According to SG4, tetragonal Cu4In intermetallic (space group I4/m) has an enthalpy of formation of 0.0 eV/atom.